When V$_{26}$RhN$_{27}$ [P$\bar{6}$m2] is calculated with r²SCAN (remark: the magnetic order is undecided), the net magnetic moment is 1.51 μB per formula unit.

When Mg5N2Te2 [P4/mmm] is calculated with r²SCAN+rVV10, the net magnetic moment is 0.00 μB per formula unit.

We ran GGA-PBEsol on Ni$_{2}$Fe$_{5}$Mn [I4/mmm] (remark: another spin order may be lower) and found that its net magnetic moment is 15.60 μB per formula unit.

When NaCl-type BiPu is calculated with r²SCAN (remark: other calculations of this phase find no net moment), the net magnetic moment is 5.05 μB per formula unit.

When Rh$_{2}$Ni$_{5}$Co [Pbam] is calculated with r²SCAN, the net magnetic moment is 8.07 μB per formula unit.

We ran GGA-PBE on AgCu2Co [P-6m2] (remark: another spin order may be lower) and found that its net magnetic moment is 1.68 μB per formula unit.

We ran r²SCAN on Zn$_{4}$BeSi$_{2}$O$_{10}$ [P2$_{1}$] and found that its net magnetic moment is 0.00 μB per formula unit.

When KCsGeI$_{6}$ [I$\bar{4}$] is calculated with r²SCAN+rVV10, the net magnetic moment is 0.00 μB per formula unit.

When Al2HfO5 [P2/m] is calculated with r²SCAN, the net magnetic moment is 0.00 μB per formula unit.

When CoMnO$_{4}$ [P2$_{1}$] is calculated with DFT-LDA (remark: doubtful; another spin order may be lower), the net magnetic moment is 2.01 μB per formula unit.

We ran r²SCAN on LaY3Al4O12 [Pm] and found that its net magnetic moment is 0.00 μB per formula unit.

When PdMn$_{4}$S$_{8}$ [C2/m] is calculated with r²SCAN, the net magnetic moment is 0.00 μB per formula unit.

We ran GGA-PBE on KB$_{3}$O$_{4}$F$_{2}$ [P2$_{1}$] and found that its net magnetic moment is 0.00 μB per formula unit.

When TiHg$_{11}$Mg$_{4}$Se$_{16}$ [I$\bar{4}$2m] is calculated with r²SCAN+rVV10 (remark: the magnetic order is undecided), the net magnetic moment is 1.75 μB per formula unit.

We ran optB86b-vdW on SrFe2As2 [I4/mmm] (remark: in its own antiferromagnetic order) and found that its net magnetic moment is 0.00 μB per formula unit.

We ran GGA-PBEsol on GaFeMnV [F$\bar{4}$3m] and found that its net magnetic moment is 0.92 μB per formula unit.

When CoLa$_{2}$BaO$_{5}$ [I4/mcm] is calculated with GGA-PBE, the net magnetic moment is 3.00 μB per formula unit.

When TaVO$_{4}$ [I4$_{1}$md] is calculated with r²SCAN+rVV10, the net magnetic moment is 2.00 μB per formula unit.

When RuB [P-6m2] is calculated with r²SCAN, the net magnetic moment is 0.00 μB per formula unit.

We ran r²SCAN+rVV10 on Pd2Bi [I4/mmm] and found that its net magnetic moment is 0.00 μB per formula unit.

We ran HSE on Cr$_{3}$MgO$_{4}$ [P$\bar{4}$3n] and found that its net magnetic moment is 0.00 μB per formula unit.

We ran r²SCAN on Ba2CuS3 [Pnma] (remark: the magnetic order is undecided) and found that its net magnetic moment is 0.00 μB per formula unit.

We ran GGA-PBEsol on Y$_{2}$Ge$_{5}$ [Pmmn] and found that its net magnetic moment is 0.00 μB per formula unit.

We ran r²SCAN on Ba$_{2}$CaB$_{2}$O$_{6}$ [C2/m] and found that its net magnetic moment is 0.00 μB per formula unit.

When MgNiRuP₂ [I4̄m2] is calculated with r²SCAN, the net magnetic moment is 0.00 μB per formula unit.

When RuFeCeB$_{6}$ [Imm2] is calculated with r²SCAN, the net magnetic moment is 0.00 μB per formula unit.

We ran r²SCAN+U on RuWO4 [P21212] and found that its net magnetic moment is 0.00 μB per formula unit.

When Ca$_{2}$O$_{2}$Cl$_{2}$ [P$\bar{3}$m1] is calculated with r²SCAN+rVV10, the net magnetic moment is 0.00 μB per formula unit.

We ran r²SCAN+rVV10 on In$_{4}$N$_{3}$ [I$\bar{4}$m2] and found that its net magnetic moment is 0.00 μB per formula unit.

When NiTa$_{2}$P [Pmn2$_{1}$] is calculated with r²SCAN, the net magnetic moment is 0.00 μB per formula unit.

We ran r²SCAN on Al$_{4}$OsFe [I4$_{1}$/amd] and found that its net magnetic moment is 0.00 μB per formula unit.

We ran r²SCAN+rVV10 on Sc$_{6}$SbSe$_{5}$ [C2/m] and found that its net magnetic moment is 0.00 μB per formula unit.